Calculated properties

Crystal & Space group & Functional & Conventional cell volume (Z = 1) [Å³] \\
\hline
Zn$_{2}$Mg$_{6}$CN & #123 & PBE & 164.9 \\